compound; symmetry; case; method; direction-averaged surface stress (tensile positive) [N/m]
SrMg4Ga; Cmcm; (010) surface, ending in half a plane of Mg over Mg; DFT-r2SCAN; -0.1